DFT results

InLiO [P4/mmm]
functional: GGA-PBEsol
unit cell volume (Z = 1): 39.64 Å³

Mn<sub>2</sub>Ni<sub>2</sub>PdCu [I4/mmm]
functional: MACE-MPA-0 (machine-learned potential)
cell volume V: 314.7 Å³
number of atoms in the cell: 24
volume per atom: 13.11 Å³

TmZnSn2 [P4/nmm]
functional: PET-OMat-S (machine-learned potential)
volume of the unit cell (Z = 2): 183.7 Å³

CdMg<sub>2</sub>S<sub>2</sub>O [Cm]
functional: LDA
cell volume V: 455.3 Å³
number of formula units Z: 4
volume per atom: 18.97 Å³

Sr<sub>2</sub>Ag<sub>2</sub>ZrS<sub>5</sub> [C2/m]
functional: r²SCAN
unit-cell volume (Z = 2): 451.0 Å³

Ca2CuAu3 [Fmmm]
functional: r²SCAN
unit cell volume: 1046 Å³
number of atoms in the cell: 48
volume per atom: 21.79 Å³

carborundum [Imm2]
functional: SevenNet-0 (machine-learned potential)
conventional cell volume (12 atoms): 126.0 Å³

Ni<sub>3</sub>GeSe<sub>4</sub> [I-42m]
functional: GGA-PBEsol
volume of the unit cell (Z = 2): 310.0 Å³

AuIn<sub>3</sub>As<sub>2</sub>S<sub>2</sub> [P-4m2]
functional: vdW-DF-C09
cell volume V: 212.3 Å³
number of formula units Z: 1
volume per atom: 26.54 Å³

La<sub>4</sub>Mn<sub>2</sub>PdRhO<sub>12</sub> [P-1]
functional: r2SCAN+U
cell volume V (Z = 1): 249.4 Å³

CoAuCu [P3m1]
functional: GGA-PBEsol
unit cell volume: 39.93 Å³
number of atoms in the cell: 3
volume per atom: 13.31 Å³

Cs<sub>4</sub>PuS<sub>4</sub> [I-42m]
functional: r2SCAN+rVV10
volume of the unit cell: 706.9 Å³
number of atoms in the cell: 18